Computed values

Compound	Symmetry	Functional	Remark	Result
Sr3Ga2Al3	P6_3/mmc	r2SCAN	-	optical reflectivity R at 450 nm 51 %; optical reflectivity R at 550 nm 55 %; optical reflectivity R at 633 nm 54 %; optical reflectivity R at 650 nm 52 %
NbMoNi6	Pmm2	r2SCAN	-	plasma frequency 3.2 eV; rms Fermi velocity 0.26 ×10⁶ m/s; logarithmic average phonon frequency ω_log 22 meV; ħω̄_2 24 meV; λ⟨ω²⟩ 140 meV²; median phonon energy weighted by α²F(ω)/ω 22 meV
Ba2Ti6O11N2	Cm	r2SCAN	-	refractive index for light polarized at θ = 82° from z and φ = 180° from x 2.214; refractive index for light polarized at θ = 8° from z and φ = 0° from x 2.392; refractive index for light polarized along the b axis 2.590
Y2CuIn	Fm-3m	rSCAN	-	formation energy from the elements -0.41 eV atom⁻¹
Ni3Au2Zn4	C2/m	r2SCAN	-	Ni 3d PDOS per atom integrated over occupied states 9.1; barycentre of the filled part of the Ni 3d band referenced to the Fermi energy -1.40 eV; Au 5d PDOS per atom integrated over occupied states 9.7; barycentre of the filled part of the Au 5d band referenced to the Fermi energy -5.45 eV; Zn 3d PDOS per atom integrated over occupied states 10; barycentre of the filled part of the Zn 3d band referenced to the Fermi energy -7.66 eV
VTc2Ga	Fm-3m	r²SCAN+rVV10	-	V/N 13.7 Å³ per atom
Sc5MgZn6	Immm	r2SCAN	-	electrical resistivity at 300 K 33.0 micro-ohm cm
MnPd14Au	P4/mmm	r2SCAN	metallic, and in good metals electrons carry most of the heat	K/μ 3.25; vl 4.56 km/s; shear wave velocity 2.13 km/s; Debye velocity 2.40 km/s; ΘD 289 K; lower limit of lattice thermal conductivity 0.80 W m⁻¹ K⁻¹
tetragonal Pt2Si	-	r2SCAN	-	interband imaginary permittivity ε″ at 0.5 eV 10; interband imaginary permittivity ε″ at 0.75 eV 10; interband imaginary permittivity ε″ at 1 eV 16; interband imaginary permittivity ε″ at 1.25 eV 19; interband imaginary permittivity ε″ at 1.5 eV 18; interband imaginary permittivity ε″ at 2 eV 17
YCu7O12	Im-3	r2SCAN	-	convex hull distance ΔE_hull 24 meV atom⁻¹; cohesive energy of the solid 4.31 eV atom⁻¹; crystal density 6.39 g/cm^3
PtCr2Te6	P-31m	r²SCAN+rVV10	metallic, and in good metals electrons carry most of the heat	K/μ 3.03; vl 2.72 km/s; shear wave velocity 1.30 km/s; Debye velocity 1.47 km/s; ΘD 147 K; lower limit of lattice thermal conductivity 0.34 W m⁻¹ K⁻¹
Nb2VS4	Pbcn	r²SCAN+rVV10	-	crystal density 5.09 g/cm^3; E_hull (compound itself excluded from the hull) -5 meV atom⁻¹; cohesive energy of the solid 5.79 eV atom⁻¹